| compound | space group | system | theory | remark | result | experiment |
|---|---|---|---|---|---|---|
| LaAgO2 | P63/mmc | at 600 K | DFT (r2SCAN) | - | cubic forces at classical thermal displacements percent of harmonic 28; four phonon percent of heat carrying phonons scattering 23; tunnelling percent of conductivity 4 | - |
| RaAlInTe4 | I222 | under uniaxial strain of -1.2% in the [100] direction | hybrid DFT (HSE06) | - | lattice constant a 6.874 Å; lattice constant b 8.774 Å; lattice constant c 8.918 Å; density 5.423 g/cm³; mean distance to the nearest neighbour 2.812 Å; shortest distance from Ra to its first shell of neighbours 3.704 Å | - |
| YZnPO | R-3m | - | DFT (r2SCAN) | - | nearest neighbours (Y–O) 2.25 Å; nearest neighbours (Zn–P) 2.36 Å | - |
| triclinic Mg2B2O5 | - | electron trapped by its own lattice distortion | DFT (r2SCAN) | - | trapping energy 1.06 eV; level below conduction band 4.05 eV; distortion energy 2.99 eV; hopping barrier 1.06 eV | - |
| PbGe2O6 | P321 | - | DFT (r2SCAN) | - | net magnetic moment 0.00 μB per atom | - |
| Zn2(BF4)As | Cc | - | hybrid DFT (HSE06) | - | calculated band gap 3.59 eV | - |
| CuRhSiS4 | Imma | at a temperature of 600 K | DFT (r2SCAN) | - | lattice thermal conductivity within one 100 nm grain (a) 4.2 W/(m K); lattice thermal conductivity within one 100 nm grain (b) 3.8 W/(m K); lattice thermal conductivity within one 100 nm grain (c) 3.8 W/(m K) | - |
| CsLuS2O8 | P-3m1 | - | DFT (PBEsol) | - | volume 18.0 Å³ per atom | - |
| Au4In3Ga4 | Immm | - | DFT (r2SCAN) | - | colour CIELAB (L*) 91; colour CIELAB (a*) 0.00; colour CIELAB (b*) 2; colour CIELAB (C*) 2 | - |
| RbKAs2P | Fmmm | - | r²SCAN+rVV10 | - | mean Bader basin volume (Rb) 28.6 Å³; mean Bader basin volume (K) 23.7 Å³; mean Bader basin volume (As) 34.7 Å³; mean Bader basin volume (P) 36.2 Å³ | - |
| Sc3Ir2Si4 | C2/m | - | DFT (r2SCAN) | - | interband ε2 (0.5 eV) 51; interband ε2 (0.75 eV) 34; interband ε2 (1 eV) 27; interband ε2 (1.25 eV) 24; interband ε2 (1.5 eV) 21; interband ε2 (2 eV) 18 | - |
| MoO3 | Cmcm | electrons as charge carriers | HSE06 + spin-orbit coupling | - | Seebeck coefficient at 600 K (doping 1e+18 per cm³) -536 μV/K; Seebeck coefficient at 600 K (doping 1e+19 per cm³) -339 μV/K; Seebeck coefficient at 600 K (doping 1e+20 per cm³) -154 μV/K; Seebeck coefficient at 600 K (doping 1e+21 per cm³) -36 μV/K | - |
| TaF3Br | C2/m | - | SevenNet-0+D3(BJ) (machine-learned potential) | doubtful: it relaxed to a cell whose proportions differ from the given one's by over 8% | lowest optical phonon at the zone centre (negative if imaginary) 54.70 cm⁻¹ | - |
| Ba2V0.75Fe0.25O4 | P21/c | randomly substituted solid solution | r²SCAN+U | - | mean sizes of spin moments in atomic spheres (Fe) 3.67 μB; mean sizes of spin moments in atomic spheres (V) 0.46 μB | - |
| LiGaI3 | P21/m | - | r²SCAN+rVV10 | - | highest phonon frequency 283 cm-1; mean phonon frequency 113 cm-1; Debye temperature of the mean phonon frequency 218 K; widest phonon gap 18 cm-1; zero point energy 21.1 meV/atom; isochoric specific heat at 298 K 0.263 J/(g K) | - |
| Sc3InN(110) on a copper gallium diselenide (110) substrate | - | - | r²SCAN+rVV10 | - | shortest distance across 2.20 Å; interface dipole -1.94 eV | - |
| TiO(SeO4) | C2/c | - | DFT (r2SCAN) | - | energy above hull 19 meV/atom; cohesive energy 4.81 eV/atom; density 3.73 g/cm³ | - |
| titanium nitride (001)/S-terminated 211 MAX-type Ti2SC(0001) interface | - | - | r²SCAN+rVV10 | - | work of separation 1.73 J/m²; work of adhesion (at most twice the metal's surface energy) 1.73 J/m²; contact angle 91.6 degrees; spacing 2.51 Å | - |
| Pb2ZnNpS5 | Cmc21 | - | DFT (r2SCAN) | - | energy above hull 33 meV/atom; cohesive energy 4.03 eV/atom; density 6.67 g/cm³; formation energy with spin-orbit coupling -1.049 eV/atom | - |
| FeSi2 | Cmce | - | DFT (r2SCAN) | - | calculated band gap 0.95 eV | band gap = 0.87 eV (β, orthorhombic, 298 K, direct) |
| CoMn2Ti3(PO4)6 | P1 | - | r²SCAN+U | - | elastic constant (C44) 61.1 GPa; elastic constant (C55) 59.2 GPa; elastic constant (C66) 58.7 GPa; elastic constant (C14) 1.4 GPa; elastic constant (C15) -0.9 GPa; elastic constant (C16) 1.0 GPa | - |
| RbLaCu2F8 | I422 | - | hybrid DFT (HSE06) | - | sizes of the largest moments within atomic spheres (Cu) 0.81 μB | - |
| SrCu2Zn | R3m | - | DFT (r2SCAN) | - | field gradient Vzz (Sr) -6.27 ×10²¹ V/m²; field gradient's asymmetry (Sr) 0.00; quadrupole coupling size (Sr) 46.2 MHz; highest NQR line (Sr) 7.70 MHz; field gradient Vzz (Zn) 8.25 ×10²¹ V/m²; field gradient's asymmetry (Zn) 0.00 | - |
| Sr6YRh(BO3)6 | R-3 | - | DFT (r2SCAN) | - | formation energy -2.96 eV per atom | - |
| SrCuBiAs | P4/nmm | - | r²SCAN+rVV10 | - | electrons per atom (filled shells, Cu 3d) 9.7; band centre from the Fermi level (filled shells, Cu 3d) -2.99 eV; electrons per atom (filled shells, Bi 6s) 1.8; band centre from the Fermi level (filled shells, Bi 6s) -10.77 eV; electrons per atom (filled shells, Bi 6p) 3.6; band centre from the Fermi level (filled shells, Bi 6p) -2.39 eV | - |
| PdAl | P213 | - | DFT (r2SCAN) | - | mean Bader charge (Pd) -1.84 e; mean Bader charge (Al) 1.84 e | - |
| V4Mo3Al | P4/mmm | - | DFT (r2SCAN) | - | elastic constant (C11) 312 GPa; elastic constant (C12) 183 GPa; elastic constant (C13) 149 GPa; elastic constant (C33) 333 GPa; elastic constant (C44) 51.7 GPa; elastic constant (C66) 102 GPa | - |
| PdCo2PtSn2 | P3m1 | - | DFT (PBEsol) | - | net magnetic moment 0.30 μB per atom | - |
| BiPdS(2 0 1) surface | P213 | - | DFT (r2SCAN) | - | surface energy 0.71 J/m² | - |
| antifluorite Mg2Ge | Fm-3m | - | PBE0 | - | lattice constant a 6.377 Å | a = 6.38 Å (300 K) |
| cubic copper(I) iodide (110) on an aluminum antimonide (110) substrate | - | - | r²SCAN+rVV10 | - | work of separation 0.87 J/m²; shortest distance across 2.50 Å; interface dipole -0.21 eV | - |
| Cs5ReO6 | C2/m | - | DFT (r2SCAN) | - | distance to the next valence band 0.01 eV | - |